Computed values

According to r²SCAN, against HSE06's band edges, Ga_i in kyanite (Al2SiO5) has a defect's donor level, below the conduction-band bottom of 1.63 eV, a defect's acceptor level, above the valence-band top of 6.07 eV and a defect's deepest level, from the nearer band edge of 3.06 eV.
According to r²SCAN, against HSE06's band edges, interstitial Co in Be2Al3PN6 (P31m) has a defect's donor level, below the conduction-band bottom of 2.96 eV, a defect's acceptor level, above the valence-band top of 4.08 eV and a defect's deepest level, from the nearer band edge of 2.96 eV.